crystal  space group  case  functional  remark  result
SrB2S4  P21/c  -  r2SCAN shifted to the HSE06 gap  -  long-wavelength refractive index 2.22; optical permittivity ε_opt 4.92; real refractive index (589 nm) 2.29; static electronic birefringence 0.060; Δn at 589 nm 0.069; Abbe value 25
rhombohedral KLi6IrO6  #166  -  r2SCAN  -  hull distance 0.0 meV atom⁻¹; cohesive energy 4.22 eV per atom; volumetric mass density 4.48 g cm⁻³; ΔH_f (incl. SOC) -1.767 eV per atom
BaIr2Ga2  I4/mmm  -  r2SCAN  -  Ga 4p PDOS per atom integrated over occupied states 2.3; band center ε_4p − E_F of occupied Ga states -3.02 eV
skutterudite Co2Ge3S3  #148  V_{S} defect, frac. coords [0.05, 0.45, 0.1], Wyckoff symbol 18f  r2SCAN with HSE06 band edges  further charges may be stable  N_unpaired (q = 0) 0.00; N_unpaired (q = -1) 1; N_unpaired (q = -2) 2
tetragonal AlInAs2(100) [zincblende (110)]/tetragonal ZnSnP2(110) stack  -  -  r2SCAN+rVV10  not checked against measurements  ΔE_v (AlInAs2 relative to ZnSnP2) 0.16 eV; ΔE_c (AlInAs2 relative to ZnSnP2) 0.00 eV
rhombohedral Be2Zn5S7  #160  ε_biax = +2% in the (0001) plane  HSE06  -  computed electronic band gap 3.66 eV
monoclinic K3Pa2NpN6  #12  -  r2SCAN  -  net spin moment 0.00 μB/atom
CaCo2O4  Pnma  C on O's site, site 4c at 0.3 0.25 0.85  r2SCAN with HSE06 band edges  further charges may be stable  acceptor ionization energy (0/-1) 2.63 eV; charge-state transition level (0/-1) under the CBM 0.93 eV
monoclinic ScPdAs  #11  -  r2SCAN  -  d_NN(Pd–As) 2.51 Å; d_NN(Sc–As) 2.74 Å
Ba3Ir2Ga  P21/c  -  r2SCAN  -  ω_p 1.73 eV; square root of the mean-square Fermi velocity 2.75 ×10⁵ m/s; ρ_0 × λ 52.0 ×10⁻¹⁶ Ω m²; ω_p,min 0.93 eV; max. plasma freq. 2.55 eV; ρλ product along the best axis 26.6 ×10⁻¹⁶ Ω m²
monoclinic LaSb3Te6  #11  V_{Te} defect, 2e (0.13, 0.25, 0.48)  r2SCAN+rVV10 with HSE06 band edges  further charges may be stable  charge-state transition level (+2/0) referenced to the VBM 0.28 eV; charge-state transition level (+2/0) under the CBM 0.55 eV
tetragonal Ca3Al2O6  #139  at a temperature of 600 K  r2SCAN  -  median mean free path Λ of thermal energy carriers 1.9 nm; median heat-carrier speed 4.5 km/s; median lifetime of heat-carrying phonons 0.48 ps